crystal; symmetry; method; remark; result
Ti2NbNi; Cmmm; DFT (PBEsol); doubtful: it relaxed to a cell whose proportions differ from the given one's by over 8%; "volume of the unit cell 119.3 Å³; number of formula units Z 2"
KTaF6; R-3; r2SCAN meta-GGA; -; "volume of the unit cell (hexagonal axes) 565.4 Å³; number of atoms in the cell 24"
CoZn4; I4/m, No. 87; r2SCAN meta-GGA; -; "volume of the unit cell 129.6 Å³; number of atoms in the cell 10; volume per atom 12.96 Å³"
Hf2OsIr5; I4/mmm, No. 139; r2SCAN meta-GGA; -; "volume of the unit cell 245.4 Å³; number of atoms in the cell 16"
Ta2MoN3; P-62c; HSE03+SOC; -; "volume of the unit cell 132.9 Å³; number of atoms in the cell 12"
titanium monosulfide; P-6m2, No. 187; r2SCAN meta-GGA; -; "volume of the unit cell 29.66 Å³; number of atoms in the cell 2"
NaCN2H; Pbcm; r²SCAN+rVV10; -; volume of the unit cell (Z = 4) 225.0 Å³
BiPtS3; C2/m, No. 12; r²SCAN+rVV10; -; "volume of the unit cell 475.4 Å³; number of formula units Z 4; volume per atom 23.77 Å³"
Ag3PdZn4; R-3m, No. 166; SevenNet-0 (machine-learned potential); -; "volume of the unit cell (hexagonal axes) 386.5 Å³; number of formula units Z 3"
MnFe4Al3; P4/mmm, No. 123; r2SCAN meta-GGA; -; volume of the unit cell (8 atoms) 102.5 Å³
TiAl2; Cmmm; EAM (force field); -; volume of the unit cell (Z = 4) 205.5 Å³
Ti2ZnSi; P4/mmm, No. 123; SevenNet-0 (machine-learned potential); -; "volume of the unit cell 58.67 Å³; number of formula units Z 1"
LaAuIn2Si; Imm2, No. 44; r2SCAN meta-GGA; -; volume of the unit cell (Z = 2) 232.6 Å³
MgNb2Ir3; P4/mmm; DFT (PBEsol); -; "volume of the unit cell 92.41 Å³; number of atoms in the cell 6; volume per atom 15.40 Å³"
Pb4S2SeTe; P2/m, No. 10; revTPSS; -; "volume of the unit cell 230.5 Å³; number of formula units Z 1"
AlPdNiIn; F-43m, No. 216; SevenNet-l3i5 (machine-learned potential); -; volume of the unit cell (Z = 4) 243.7 Å³
LiCu2PS4; Pmn21, No. 31; r²SCANh; -; volume of the unit cell (Z = 2) 286.9 Å³
PtGeS; P213, No. 198; r²SCAN+rVV10; -; volume of the unit cell (12 atoms) 203.4 Å³
RbCuZrS3; Cmcm, No. 63; HSEsol; -; volume of the unit cell (24 atoms) 528.2 Å³
Re2GaC; R3m; optPBE-vdW; -; "volume of the unit cell (hexagonal axes) 153.7 Å³; number of atoms in the cell 12"
Au6In; R-3, No. 148; r2SCAN meta-GGA; -; "volume of the unit cell (hexagonal axes) 382.6 Å³; number of atoms in the cell 21"
TiSi2S6; P-31m; DFT-LDA; -; "volume of the unit cell 148.9 Å³; number of formula units Z 1"
Pb3CdSn2S6; Cmmm, No. 65; DFT (PBEsol); -; "volume of the unit cell 579.1 Å³; number of formula units Z 2"
rock-salt AgBr; Fm-3m; DFT (PBE); -; "volume of the unit cell 199.6 Å³; number of atoms in the cell 8"
La3IrSn; Pnma, No. 62; r2SCAN meta-GGA; -; "volume of the unit cell (Z = 4) 620.2 Å³; volume per atom 31.01 Å³"
CoAg; P-6m2; DFT-LDA; -; volume of the unit cell (2 atoms) 26.54 Å³
K3Hg; Cmcm, No. 63; r²SCAN+rVV10; -; "volume of the unit cell 818.9 Å³; number of formula units Z 4"
Y2Co3AlGe4; P-4m2, No. 115; r2SCAN meta-GGA; -; volume of the unit cell (Z = 1) 163.1 Å³
tin monoxide; R3, No. 146; r²SCAN+rVV10; -; "volume of the unit cell (hexagonal axes) 435.8 Å³; number of atoms in the cell 24"
HfB12; Fm-3m; r2SCAN meta-GGA; -; "volume of the unit cell 400.9 Å³; number of formula units Z 4"
Cs2ZnO2; P21/c, No. 14; r2SCAN meta-GGA; -; "volume of the unit cell 487.8 Å³; number of formula units Z 4"
Zn3CdO4; P-43m; r2SCAN meta-GGA; -; "volume of the unit cell 103.3 Å³; number of formula units Z 1"